Computed values

At the r²SCAN+U+rVV10 level, V3TeI4Br3 (P1) shows a total magnetic moment of 6.00 μB per formula unit.

At the LDA level, Co5Pd2 (C2/m) (remark: another spin order may be lower) shows a total magnetic moment of 8.95 μB per formula unit.

At the r²SCANh level, Ca$_{6}$Cu$_{6}$BiSbP$_{4}$ (P$\bar{6}$, no. 174) shows a total magnetic moment of 0.00 μB per formula unit.

At the r2SCAN level, Hf$_{7}$SnO$_{16}$ (P1, no. 1) shows a total magnetic moment of 0.00 μB per formula unit.